Computed values

crystal, symmetry, functional, remark, result
CaHI, P4/nmm, vdW-DF-cx, -, total spin moment 0.00 μB/formula unit
Co3CrMo2Pt3Ta3, P-1, DFT (r2SCAN), doubtful; another spin order may be lower, net moment per formula unit 3.64 μB
In2KSe4Tl, I422, r²SCAN+rVV10, -, net magnetic moment 0.00 μB per formula unit
InO2Sn, R-3m, r²SCAN+rVV10, -, total magnetic moment 0.00 μB/formula unit
NiTe2V, Pmna, DFT (r2SCAN), -, magnetic moment per formula unit 0.00 μB
HgRhTl3, C2/m, r²SCAN+rVV10, -, net magnetic moment 0.00 μB per formula unit
Al2BaNaSi2, P-3m1, DFT (r2SCAN), -, total magnetic moment per formula unit 0.00 μB
Re2TiV, Fm-3m, DFT (PBEsol), -, total spin moment 0.00 μB per formula unit
La2Ni2Se5, Pbam, r²SCAN+rVV10, -, total magnetic moment per formula unit 0.00 Bohr magnetons
RbAuAl2Te4, I41/acd, DFT (r2SCAN), -, net magnetic moment 0.00 μB/formula unit
IrO4V, Cmmm, r²SCAN+SOC, -, total spin moment 0.68 μB per formula unit
As3Ir4MnY2, P-4m2, DFT (PBEsol), not the ground state, net magnetic moment 1.77 μB per formula unit
half-Heusler IrMnSn, -, rev-vdW-DF2, in its own antiferromagnetic order, net magnetic moment 0.00 μB/formula unit
Pd2InSb, Pmn21, DFT (r2SCAN), -, net moment per formula unit 0.00 μB
Co2MnSi, P4/mmm, DFT (r2SCAN), -, magnetic moment 5.0 μB/formula unit
K2CuBr2Cl2, Fmmm, r²SCAN+rVV10, -, total spin moment 0.00 μB/formula unit
Ca3SnTe4, R-3m, DFT (r2SCAN), -, total spin moment per formula unit 0.00 μB
B2Fe2Ga, Cmmm, DFT (PBEsol), -, magnetic moment 2.46 μB per formula unit
O6SiW2, Cm, r²SCAN+rVV10, -, net moment per formula unit 0.00 μB
F3RbSn, R3m, HSE06+D3, -, magnetic moment per formula unit 0.00 μB
AsCMnNa3O7, P21/m, DFT (PBE), another spin order may be lower, total magnetic moment 5.00 μB per formula unit
C2ReSc, P63/mmc, DFT (r2SCAN), -, total spin moment 0.00 μB/formula unit
Mo4Na3O12Sr, Im-3m, DFT (r2SCAN), -, magnetic moment per formula unit 0.74 μB
scheelite-type calcium selenate, -, DFT (r2SCAN), -, total spin moment 0.00 μB/formula unit
Sn3Th5, P63/mcm, DFT (r2SCAN), -, magnetic moment 0.00 μB/formula unit
MnCo2In3, P4/mmm, hybrid DFT (HSE06), another spin order may be lower, net magnetic moment 8.03 μB per formula unit
KMnNpSe3, P21/m, r²SCAN+rVV10, -, total magnetic moment 0.00 μB per formula unit
Ba3Sn5, Cmcm, DFT (r2SCAN), -, magnetic moment per formula unit 0.00 μB
Tl2Ba2O3, I213, DFT (r2SCAN), -, magnetic moment per formula unit 0.00 μB
Ga4Mn, Im-3m, TPSS, -, total spin moment 0.00 μB per formula unit
MnNiCuAl, F-43m, DFT (r2SCAN), -, net moment per formula unit 4.1 μB
AlB2-type chromium diboride, P6/mmm, AM05, -, magnetic moment 0.24 μB per formula unit